Simulation summary

crystal; symmetry; functional; remark; result
NaInP2O7; C2, monoclinic; DFT (r2SCAN); -; "volume of the conventional unit cell 263.8 Å³; number of formula units Z 2"
InGa2AlO6; R3; SevenNet-0 (machine-learned potential); -; "volume of the unit cell (hexagonal axes) 312.1 Å³; number of formula units Z 3"
MoMn3As3; C2/m, monoclinic; r²SCAN+rVV10; -; "volume of the unit cell 453.9 Å³; number of atoms in the cell 28"
PdAu5Cu4; Cmmm, orthorhombic; EAM (force field); -; conventional cell volume (Z = 2) 294.9 Å³
BaSi6N8; Imm2, orthorhombic; DFT (PBEsol); -; "unit cell volume 359.5 Å³; number of atoms in the cell 30"
HgS; R3m, rhombohedral; DFT (PBEsol); -; "unit cell volume (hexagonal axes) 456.7 Å³; number of formula units Z 9"
Be3HgS2Te2; R3m, rhombohedral; DFT (r2SCAN); -; "volume of the conventional unit cell (hexagonal axes) 511.3 Å³; number of atoms in the cell 24"
VMoO5; P4/nmm, tetragonal; hybrid DFT (HSE06); -; "unit cell volume 205.2 Å³; number of atoms in the cell 14"
Sn2SiGeO8; Immm, orthorhombic; MACE-MPA-0 (machine-learned potential); -; "unit cell volume 512.3 Å³; number of formula units Z 4"
Zr3HfO8; P-43m, cubic; PBEsol+U; -; "cell volume 131.0 Å³; number of formula units Z 1"
Sr2HfMnO6; P4/mmm, tetragonal; DFT (PBE); not the ground state; "unit cell volume 128.6 Å³; number of atoms in the cell 10"
HfNbSi2; Pc, monoclinic; DFT (r2SCAN); -; conventional cell volume (40 atoms) 652.8 Å³
Sn; P63/mmc, hexagonal; MACE-MPA-0 (machine-learned potential); -; "cell volume V 285.2 Å³; number of atoms in the cell 8"
SnSi7C3Ge5; R3m, rhombohedral; PET-MAD-S 1.6 (machine-learned potential); -; "volume of the unit cell (hexagonal axes, 48 atoms) 847.7 Å³; volume per atom 17.66 Å³"
Ag2BiIF4; P4/mmm, tetragonal; hybrid DFT (HSE06); -; "unit cell volume 141.5 Å³; number of atoms in the cell 8"
Mn5FeAu2N2; I4/mmm; DFT (r2SCAN); -; volume of the unit cell (Z = 2) 256.0 Å³